When In3TaSe2 (space group No. 187) is calculated with r2SCAN+rVV10, the volume of the unit cell (Z = 1) is 144.5 Å³ and the volume per atom is 24.08 Å³.
When mercury sulfide (HgS) (space group No. 136) is calculated with PET-OMAD-S (machine-learned potential), the volume of the unit cell (8 atoms) is 212.8 Å³.
When Ba2YAgO3Te (space group No. 113) is calculated with SCAN, the volume of the unit cell is 682.9 Å³ and the number of atoms in the cell is 32.
When TaW3Pt2 (space group No. 65) is calculated with LDA, the volume of the unit cell is 184.6 Å³ and the number of atoms in the cell is 12.
We ran r2SCAN on Ga4SiO8 (space group No. 12) and found that its volume of the unit cell is 271.7 Å³ and its number of atoms in the cell is 26.
When MgPbGe2N4 (space group Cm) is calculated with MACE-MPA-0 (machine-learned potential), the volume of the unit cell (16 atoms) is 227.6 Å³.
When Cd8Mg2SeSTe8 (space group No. 1) is calculated with HSE06, the volume of the unit cell is 662.0 Å³, the number of formula units Z is 1 and the volume per atom is 33.10 Å³.
When Fr4CuBr3 (space group No. 65) is calculated with PET-MAD-S 1.6+D3(BJ) (machine-learned potential) (remark: doubtful: it relaxed to a cell whose proportions differ from the given one's by over 8%), the volume of the unit cell (16 atoms) is 761.4 Å³.
We ran r2SCAN on CoGe2As4 (space group No. 164) and found that its volume of the unit cell is 147.5 Å³, its number of atoms in the cell is 7 and its volume per atom is 21.07 Å³.
When Ba2CaRuO6 (space group No. 225) is calculated with r2SCAN (remark: not the ground state), the volume of the unit cell (40 atoms) is 580.8 Å³.
We ran PBE+D3(BJ) on Sb2SSeTe (space group No. 160) and found that its volume of the unit cell (hexagonal axes, 15 atoms) is 402.6 Å³.
We ran r2SCAN on BaHgGe (space group No. 194) and found that its volume of the unit cell is 182.6 Å³, its number of atoms in the cell is 6 and its volume per atom is 30.43 Å³.
We ran r2SCAN on Rb4VP2H2 (space group No. 139) and found that its volume of the unit cell (36 atoms) is 1214 Å³.
When Fe3CoPt4Mn4 (space group No. 25) is calculated with PBE, the volume of the unit cell is 167.6 Å³ and the number of atoms in the cell is 12.
We ran r2SCAN on Pt3Al (space group No. 140) and found that its volume of the unit cell is 236.0 Å³, its number of atoms in the cell is 16 and its volume per atom is 14.75 Å³.
We ran HSE06+D3(BJ) on WMo2TaSe8 (space group P3m1) and found that its volume of the unit cell (Z = 1) is 231.2 Å³.